Calculated properties

- hexagonal Zr3RhPtAuZn3 (P-6, #174): DFT-r2SCAN resistivity times mean free path along worst axis 30.9 ×10⁻¹⁶ Ω m²